With r2SCAN+rVV10, we obtain for V5GaC2 [Immm, orthorhombic] a net magnetic moment of 0.00 μB/atom.
With r2SCAN, we obtain for NdZnSbO [P4/nmm, tetragonal] a highest phonon frequency of 515 cm-1, a highest longitudinal phonon frequency at gamma of 506 cm-1, a mean phonon frequency of 184 cm-1, a Debye temperature of the mean phonon frequency of 352 K, a widest phonon gap of 87 cm-1 and a zero point energy of 34.2 meV/atom.
Calculations on holes in Ag2MgGeTe4 [I-42m, tetragonal] with r2SCAN + SOC (remark: The undoped crystal's own electrons and holes change the coefficient by 10 μV/K or more up to 10¹⁸ per cm³ at 300 K, up to 10¹⁹ at 600 K and up to 10²⁰ at 900 K, and the second set's often at heavier doping and lower temperature too. Those values, of which some even have their sign reversed, hang on the gap, and on giving electrons and holes the same relaxation time. r2SCAN usually makes a gap too narrow. HSE06 gives these bands a gap of 0.60 eV) yield a highest power factor over relaxation time (with a coefficient of at least 100 microvolt per K, 300 K) of 5.1 ×10¹⁰ W/(m K² s) and a highest power factor over relaxation time (with a coefficient of at least 100 microvolt per K, 600 K) of 20 ×10¹⁰ W/(m K² s).
With r2SCAN, we obtain for KAgF2 [P63/mmc] (-1.5% biaxial strain in the (11-20) plane) an energy relative to the unstrained cell of 1.331 meV/atom and a mean in-plane stress, positive in tension of -0.862 GPa.
With r2SCAN, we obtain for Li2HfN2 [P-3m1, trigonal] a lattice thermal conductivity in its best direction at 300 K by the Boltzmann equation in r2SCAN of 16.26 W/(m K).
With HSE06, we obtain for Sr3As4 [Fdd2, orthorhombic] a calculated band gap of 1.19 eV.
Calculations on Ba2Au3Pb4As [P-4m2] with PBEsol (remark: without LO-TO splitting) yield a highest zone-center phonon frequency of 134 cm-1.
Calculations on Eu2BN2I [P21/m, monoclinic] with r2SCAN and HSE06 yield a strongest infrared line of 1706 cm-1, a strongest infrared line's intensity of 1522 km/mol, a total infrared intensity of 4059 km/mol and a highest polar longitudinal frequency of 1757 cm-1.
With HSE12, we obtain for LiICl2 [P63/mmc, hexagonal] a calculated band gap of 2.45 eV.
With r2SCAN+U, we obtain for Mn3O2F4 [C2, monoclinic] a net magnetic moment of 1.44 μB/atom.
With r2SCAN+U, we obtain for Ra2Ni(OH)6 [P21/c] a sizes of spin moments (with spin-orbit coupling, Ni) of 1.73 μB.
Calculations on ordered Zn0.875Hg0.125Se0.875Te0.125 [P3m1, trigonal] with r2SCAN yield a formation energy of -0.71 eV/atom.
With r2SCAN+rVV10, we obtain for LiPd2S3 [R-3m, rhombohedral] a nearest neighbours (Pd–S) of 2.34 Å and a nearest neighbours (Li–S) of 2.63 Å.
With r2SCAN, we obtain for Na3Y2US6 [C2/m, monoclinic] an energy above hull of 8 meV/atom, a cohesive energy of 4.90 eV/atom, a density of 4.04 g/cm³ and a formation energy with spin-orbit coupling of -2.000 eV/atom.
Calculations on the 121Sb Mössbauer spectrum of CsSbSe2 [P21/c, monoclinic] with r2SCAN+rVV10 yield an isomer shift against InSb (Sb) of -4.29 mm/s, a quadrupole coupling (Sb) of 9.98 mm/s, a field gradient Vzz (Sb) of -22.8 ×10²¹ V/m² and a field gradient's asymmetry (Sb) of 0.73.
Calculations on BaCdSn2O6 [R32, rhombohedral] with SevenNet-l3i5 (machine-learned potential) (remark: without LO-TO splitting) yield a highest zone-center phonon frequency of 694 cm-1.
Calculations on Co4Mn4Si7PN16 [P1, triclinic] with r2SCAN yield a net magnetic moment of 0.28 μB/atom.
Calculations on Sc6P2S3 [C2/m, monoclinic] with r2SCAN yield an interband ε2 (3 eV) of 5.5 and an interband ε2 (5 eV) of 6.4.
With r2SCAN, we obtain for HfZn2Ge [P4/mmm, tetragonal] a nearest neighbours (Hf–Ge) of 2.78 Å and a nearest neighbours (Zn–Zn) of 2.78 Å.
Calculations on ZrNb3B4 [Pmm2] with r2SCAN yield a field gradient Vzz (Zr) of -1.78 ×10²¹ V/m², a field gradient's asymmetry (Zr) of 0.37, a quadrupole coupling size (Zr) of 7.56 MHz and a highest NQR line (Zr) of 2.21 MHz.
With r2SCAN+rVV10, we obtain for the 237Np Mössbauer spectrum of NaTl3Np3S8 [R-3m, rhombohedral] an isomer shift against NpAl2 (Np) of -3 mm/s.
With r2SCAN, we obtain for RbBS3 [P21/c, monoclinic] a rms displacement at 298 K (Rb, a) of 0.167 Å, a rms displacement at 298 K (Rb, b) of 0.169 Å, a rms displacement at 298 K (Rb, c) of 0.201 Å, a rms displacement at 298 K (B, a) of 0.130 Å, a rms displacement at 298 K (B, b) of 0.125 Å and a rms displacement at 298 K (B, c) of 0.103 Å.
With r2SCAN, we obtain for Sr2ZnPN [P21/m, monoclinic] a rms displacement along one axis at 298 K (Sr) of 0.091 Å, a rms displacement along one axis at 298 K (Zn) of 0.090 Å, a rms displacement along one axis at 298 K (P) of 0.094 Å and a rms displacement along one axis at 298 K (N) of 0.092 Å.
Calculations on V_Te in Ag2HgSnTeSe3 [Cm, monoclinic] (in the growth that favours it most) with r2SCAN+rVV10 with HSE06 band edges (remark: further charges may be stable) yield a formation energy with Fermi level at valence band top (charge 0) of 1.31 eV.
With HSE06, we obtain for YCo2AlC [Cmcm] a calculated band gap of 0.00 eV.
Calculations on Mn2AlC [P63/mmc, hexagonal] with r2SCAN yield a unscreened plasma energy of free electrons of 2.75 eV, a least unscreened plasma energy over polarisations of 2.12 eV, a lowest plasmon of 13.34 eV, a sunlight absorbed by an opaque piece of 48 %, a daylight through a 10 nm film of 21 % and a width of hyperbolic range of 0.00 eV.
With MACE-MPA-0 (machine-learned potential), we obtain for Nb3B4 [Immm, orthorhombic] (-1.6% biaxial strain in the (100) plane) (remark: without LO-TO splitting) a highest zone-center phonon frequency of 785 cm-1.
Calculations on SrTiO3 (110) with a NiF2 (100) overlayer with r2SCAN+rVV10 yield a work of separation of 1.96 J/m², a shortest distance across of 1.94 Å and an interface dipole of 1.60 eV.
Calculations on C6H4CuN5 [P-1, triclinic] with r2SCAN + SOC (remark: The holes are so heavy that they may hop rather than move in bands, which the calculation assumes) yield a undoped conductivity over relaxation time (900 K) of 4.5e-05 ×10¹⁸ per Ω m s.
With LDA, we obtain for SrPdAs [P-6m2] a mean Fermi velocity of 5.512 10⁵ m/s.
With r2SCAN with HSE06 band edges, we obtain for O vacancy in MgBeO2 [Pna21] (site 4a at 0.11 0.15 0.43) (remark: further charges may be stable) a zero phonon line (electron capture at charge +2) of 3.30 eV, a relaxation energy (electron capture at charge +2) of 1.40 eV, a mean phonon energy (electron capture at charge +2) of 69 meV, a lower bound on the Huang Rhys factor (electron capture at charge +2) of 20.5, a classical barrier to nonradiative capture (electron capture at charge +2) of 0.64 eV and an emission peak if radiative (electron capture at charge +2) of 1.90 eV.
Calculations on Y3In2Al2 [C2/m] with r2SCAN yield a wavelength (dip in reflectance) of 420 nm and a reflectance (dip in reflectance) of 43 %.